First-principles data

HSE06 hybrid DFT run on Ga3AlN4 [Cm], N vacancy, site 2a at 0.44 0 0.77 finished: charge-state transition level (3+/2+) referenced to the VBM = 0.41 eV, charge-state transition level (3+/2+) under the CBM = 3.32 eV, charge-state transition level (2+/+) referenced to the VBM = 0.42 eV, charge-state transition level (2+/+) under the CBM = 3.31 eV, charge-state transition level (+/0) referenced to the VBM = 3.26 eV, charge-state transition level (+/0) under the CBM = 0.47 eV
r2SCAN with HSE06 band edges run on BeZnSi2P4 [I-4], As on Si's site, site 2d at 0 0.5 0.75 finished: charge-state transition level (+/0) referenced to the VBM = 1.57 eV, charge-state transition level (+/0) under the CBM = 0.40 eV
r2SCAN with HSE06 band edges run on beryllium zinc tin arsenide BeZnSn2As4 [No. 82], Al_Zn defect finished: charge-state transition level (+/0) referenced to the VBM = 1.14 eV, charge-state transition level (+/0) under the CBM = 0.01 eV
HSE06 hybrid DFT run on Tm4O4(BO3)Cl [No. 14], Vac_O defect, 4e Wyckoff site, (x, y, z) = (0.08, 0.62, 0.59) (remark: further charges may be stable; 4f levels left out) finished: charge-state transition level (−/2−) referenced to the VBM = 6.09 eV, charge-state transition level (−/2−) under the CBM = 0.45 eV
r2SCAN with HSE06 band edges run on Cd3ZnS4 [P-43m], Al on Zn's site finished: charge-state transition level (+/0) referenced to the VBM = 2.30 eV, charge-state transition level (+/0) under the CBM = 0.03 eV
DD-RSH-CAM run on BeCN2 [No. 122], Be_i defect finished: charge-state transition level (2+/+) referenced to the VBM = 4.09 eV, charge-state transition level (2+/+) under the CBM = 3.16 eV
HSE06 hybrid DFT run on CsSm(CO3)2 [C2/c], N on O's site, site 8f at 0.09 0.38 0.1 (remark: 4f levels left out) finished: charge-state transition level (0/−) referenced to the VBM = 2.70 eV, charge-state transition level (0/−) under the CBM = 3.34 eV
HSE06 hybrid DFT run on α-quartz silicon dioxide [No. 154], As_Si–F_i complex (remark: the host may rearrange around As_Si–F_i(-2)) finished: charge-state transition level (0/2−) referenced to the VBM = 5.55 eV, charge-state transition level (0/2−) under the CBM = 2.23 eV
r2SCAN+rVV10 with HSE06 band edges run on beta-GaS [P63/mmc], As on S's site finished: charge-state transition level (0/−) referenced to the VBM = 0.52 eV, charge-state transition level (0/−) under the CBM = 1.88 eV
r2SCAN with HSE06 band edges run on InSbO4 [P21/c], Ni on In's site finished: charge-state transition level (+/0) referenced to the VBM = 0.96 eV, charge-state transition level (+/0) under the CBM = 1.77 eV, charge-state transition level (0/−) referenced to the VBM = 1.80 eV, charge-state transition level (0/−) under the CBM = 0.93 eV
HSE06 hybrid DFT run on silver mercury aluminum sulfide AgHg2AlS4 [No. 121], Sr_Ag defect finished: charge-state transition level (+/0) referenced to the VBM = 1.57 eV, charge-state transition level (+/0) under the CBM = 0.00 eV
HSE06 hybrid DFT run on HfZrO4 [Pc], W on Hf's site next to a vacancy of Hf, an ordered alloy (remark: W_Hf–v_Hf can rearrange into a lower defect; a level of W_Hf–v_Hf may be missing) finished: charge-state transition level (2−/3−) referenced to the VBM = 3.88 eV, charge-state transition level (2−/3−) under the CBM = 1.70 eV
PBE0 run on ferroelectric orthorhombic hafnium dioxide, Mg_Hf–Sr_Hf complex (remark: the host may rearrange around Mg_Hf–Sr_Hf(-2)) finished: charge-state transition level (2−/4−) referenced to the VBM = 2.47 eV
HSE06 hybrid DFT run on lithium thallium sulfide LiTlS [No. 129], Tl_i defect (remark: further charges may be stable) finished: charge-state transition level (+/−) referenced to the VBM = 1.31 eV, charge-state transition level (+/−) under the CBM = 0.20 eV
HSE06 hybrid DFT run on Sr2SmSbO6 [P21/c], V on Sb's site (remark: 4f levels left out) finished: charge-state transition level (2+/0) referenced to the VBM = 1.23 eV, charge-state transition level (2+/0) under the CBM = 4.40 eV, charge-state transition level (0/−) referenced to the VBM = 2.65 eV, charge-state transition level (0/−) under the CBM = 2.98 eV, charge-state transition level (−/2−) referenced to the VBM = 3.76 eV, charge-state transition level (−/2−) under the CBM = 1.87 eV
HSE06 hybrid DFT run on RhSbAs [P21/c], As vacancy finished: charge-state transition level (0/−) referenced to the VBM = 0.00 eV, charge-state transition level (0/−) under the CBM = 0.59 eV
HSE06 hybrid DFT run on silver(I) orthoborate [No. 167], Si_B defect finished: charge-state transition level (+/−) referenced to the VBM = 1.76 eV, charge-state transition level (+/−) under the CBM = 0.45 eV
HSE06 hybrid DFT run on Bi2(SeO3)3 [P21/c], F on O's site, site 4e at 0.06 0.05 0.43 (remark: further charges may be stable) finished: charge-state transition level (+/−) referenced to the VBM = 2.67 eV, charge-state transition level (+/−) under the CBM = 2.10 eV
r2SCAN with HSE06 band edges run on baddeleyite-type TiO2 [P21/c], F on O's site, site 4e at 0.44 0.18 0.65 (remark: further charges may be stable) finished: charge-state transition level (+/0) referenced to the VBM = 3.42 eV, charge-state transition level (+/0) under the CBM = 0.42 eV
r2SCAN with HSE06 band edges run on lanthanum aluminum oxide La4Al2O9 [No. 14], Al_i defect (remark: further charges may be stable) finished: charge-state transition level (3+/+) referenced to the VBM = 4.11 eV, charge-state transition level (3+/+) under the CBM = 1.61 eV
DD-RSH-CAM run on rhombohedral yttrium oxide fluoride, Mn incorporated on the Y sublattice finished: charge-state transition level (−/2−) referenced to the VBM = 7.98 eV, charge-state transition level (−/2−) under the CBM = 0.55 eV
HSE06 hybrid DFT run on SmOF [R-3m], Cl on O's site (remark: 4f levels left out) finished: charge-state transition level (+/0) referenced to the VBM = 5.28 eV, charge-state transition level (+/0) under the CBM = 0.96 eV, charge-state transition level (0/−) referenced to the VBM = 5.45 eV, charge-state transition level (0/−) under the CBM = 0.79 eV
r2SCAN+rVV10 with HSE06 band edges run on Ge2SeS [P21/m], interstitial H finished: charge-state transition level (+/−) referenced to the VBM = 0.74 eV, charge-state transition level (+/−) under the CBM = 0.80 eV
r2SCAN with HSE06 band edges run on Sr2TeF2 [No. 139], Sr_i defect (remark: further charges may be stable) finished: charge-state transition level (2+/+) referenced to the VBM = 2.00 eV, charge-state transition level (2+/+) under the CBM = 1.12 eV, charge-state transition level (+/0) referenced to the VBM = 2.90 eV